Computed values

Q: What does DFT-r2SCAN give for Mo3LuB8 (P6/mmm, No. 191)?
A: The cell volume V (12 atoms) is 109.8 Å³ and the volume per atom is 9.150 Å³.

Task: estimate the DFT-PBEsol result for BiSnCsI6 (P-31c, No. 163).
Answer: conventional cell volume (Z = 2) 925.1 Å³

Task: estimate the DFT (LDA) result for hexagonal La2O3 (P-3m1, No. 164).
Answer: volume of the conventional unit cell 77.76 Å³ and number of atoms in the cell 5

Task: estimate the DFT (LDA) result for PbSi3CGe3 (Pmm2).
Answer: unit cell volume (Z = 1) 158.4 Å³

Task: estimate the SCAN+rVV10 result for Ga2CuPt (I-4m2, No. 119).
Answer: volume of the conventional unit cell (Z = 2) 108.5 Å³

Task: estimate the DFT-PBEsol result for SrBa2O3 (Immm, No. 71).
Answer: volume of the unit cell 232.3 Å³ and number of atoms in the cell 12

Task: estimate the DFT-HSE06 result for SnZrRa2O6 (Fm-3m, No. 225).
Answer: unit cell volume 590.6 Å³ and number of atoms in the cell 40

Q: What does AM05 give for Al3AgCd4 (P4/mmm, No. 123)?
A: The conventional cell volume is 148.2 Å³, the number of atoms in the cell is 8 and the volume per atom is 18.52 Å³.

Task: estimate the SevenNet-0 (machine-learned potential) result for Al3InP2Sb2 (Cm, No. 8).
Answer: volume of the conventional unit cell 422.0 Å³ and number of formula units Z 2

Q: What does DFT-HSE06 give for ZrHfCN (Pmm2, No. 25)?
A: The volume of the conventional unit cell is 97.53 Å³, the number of formula units Z is 2 and the volume per atom is 12.19 Å³.

Task: estimate the DFT-PBEsol result for TlLiKP (R3m, No. 160).
Answer: conventional cell volume (hexagonal axes, Z = 3) 312.0 Å³

Q: What does PET-OMat-S (machine-learned potential) give for Pb4BaTe2S3 (Imm2, No. 44)?
A: The unit cell volume is 636.5 Å³, the number of formula units Z is 2 and the volume per atom is 31.82 Å³.